First-principles data

| Formula | Space group | Theory | Remark | Result |
|---|---|---|---|---|
| monoclinic Si3SbAs3 | C2/m | r²SCAN+D4 | - | unit cell volume 678.7 Å³; number of formula units Z 4 |
| double perovskite MgSm2IrO6 | - | PET-OMat-S (machine-learned potential) | - | unit cell volume 243.5 Å³; number of atoms in the cell 20 |
| orthorhombic TiSn7O16 | Immm | HSE | - | unit cell volume 566.4 Å³; number of atoms in the cell 48 |
| cubic MgTiCuZn | F-43m | HSE | - | unit cell volume 245.3 Å³; number of formula units Z 4 |
| orthorhombic Pb2CdSe3 | Immm | GGA-PBEsol | - | unit cell volume 316.5 Å³; number of atoms in the cell 12 |
| cubic Na3SbSe3 | P213 | LDA | - | unit cell volume (28 atoms) 676.6 Å³ |
| PbSnO2 | P4mm | r²SCAN+rVV10 | - | unit cell volume (Z = 1) 73.28 Å³ |
| monoclinic Na5Fe2Cr5O12 | C2 | PBE+U | - | unit cell volume 510.2 Å³; number of atoms in the cell 48 |
| α-Sn | Fd-3m | MS-B86bl | - | unit cell volume (8 atoms) 285.9 Å³; volume per atom 35.74 Å³ |
| Heusler Rh2MnSi | - | r²SCAN | - | unit cell volume (Z = 4) 210.4 Å³ |
| wurtzite CdSe | P63mc | GGA-PBEsol | - | unit cell volume 113.6 Å³; number of atoms in the cell 4; volume per atom 28.41 Å³ |
| tetragonal BaIrGe | P4/nmm | r²SCAN | - | unit cell volume 176.8 Å³; number of atoms in the cell 6 |
| tetragonal Ba2Au2STeF2 | P4mm | HSE | - | unit cell volume (Z = 1) 182.3 Å³; volume per atom 22.79 Å³ |
| triclinic BaCuO4 | P-1 | r²SCAN | - | unit cell volume (Z = 2) 171.6 Å³ |
| orthorhombic CuAuGe | Pmm2 | r²SCAN | - | unit cell volume 312.8 Å³; number of formula units Z 6 |
| tetragonal CaTi2Ga4 | I4/mmm | r²SCAN | - | unit cell volume (Z = 2) 250.7 Å³ |
| monoclinic Ga5AlP4As2 | Cm | PET-OMat-S (machine-learned potential) | - | unit cell volume (24 atoms) 522.5 Å³ |
| triclinic K4NiP2S8 | P-1 | r²SCAN+rVV10 | - | unit cell volume (Z = 1) 374.7 Å³ |
| orthorhombic Zr3Ni4Ge4 | Immm | SG4 | - | unit cell volume 324.1 Å³; number of formula units Z 2 |
| tetragonal NpMn2Ge2 | I4/mmm | r²SCAN | not the ground state; doubtful | unit cell volume 188.6 Å³; number of formula units Z 2 |
| Sr2BeZn3P4 | P-3m1 | r²SCAN | - | unit cell volume (20 atoms) 394.8 Å³; volume per atom 19.74 Å³ |
| monoclinic Cs2CrVCl6 | C2/m | r²SCAN+U | - | unit cell volume (20 atoms) 567.4 Å³ |
| monoclinic NaBiO2 | C2/c | r²SCAN | - | unit cell volume 248.4 Å³; number of atoms in the cell 16 |
| monoclinic ScHf3Ni2Si4 | Cm | r²SCAN | - | unit cell volume (Z = 2) 311.2 Å³; volume per atom 15.56 Å³ |
| rhombohedral ZrRuN2 | R-3m | r²SCAN | - | unit cell volume (hexagonal axes, 12 atoms) 127.7 Å³ |
| monoclinic In3Se2S | Cm | LDA | - | unit cell volume 653.8 Å³; number of atoms in the cell 24 |
| hexagonal RbAu5 | P6/mmm | LDA | - | unit cell volume (Z = 1) 123.4 Å³ |
| B6PN5 | P31m | GGA-PBEsol | - | unit cell volume (Z = 1) 81.31 Å³; volume per atom 6.776 Å³ |
| breyite (CaSiO3) | P-1 | r²SCAN+rVV10 | - | unit cell volume 370.2 Å³; number of atoms in the cell 30 |
| rhombohedral CdHgS2 | R3m | Stillinger-Weber (force field) | - | unit cell volume (hexagonal axes) 299.8 Å³; number of formula units Z 3 |
| orthorhombic Ca2Au9Zn2Sn | C222 | r²SCAN | - | unit cell volume 539.6 Å³; number of atoms in the cell 28 |
| orthorhombic ZrMnSi2 | Immm | r²SCAN | - | unit cell volume 711.4 Å³; number of atoms in the cell 48 |